First-principles data

According to r²SCAN, Pt₂Pd₃Li (P4/mmm) has a volume of the unit cell of 86.53 Å³ and a number of formula units Z of 1.
According to r2SCAN+SOC, PdSnSe₂ (R3̄m) has a unit cell volume (hexagonal axes) of 256.3 Å³, a number of formula units Z of 3 and a volume per atom of 21.36 Å³.
According to r2SCAN+rVV10, V₃Te₂Se (Pmma) has a unit cell volume (Z = 12) of 1517 Å³ and a volume per atom of 21.07 Å³.
At the LAK level, cubic Laves phase TaCr₂ shows a cell volume V of 339.3 Å³, a number of atoms in the cell of 24 and a volume per atom of 14.14 Å³.
According to r²SCAN, WMo₃TiC₅ (Amm2) has a unit cell volume (Z = 2) of 209.6 Å³.
According to MACE-MPA-0 (machine-learned potential), HgCdSeTe (P3m1) has a cell volume V of 134.5 Å³ and a number of atoms in the cell of 4.
At the GGA-PBEsol level, Ag₅Pd (P6̄2m) shows a unit-cell volume of 97.64 Å³ and a number of atoms in the cell of 6.
At the PET-OMat-S (machine-learned potential) level, Mg₄AuCu₂Ga (C2/m) shows a volume of the conventional unit cell of 270.8 Å³ and a number of atoms in the cell of 16.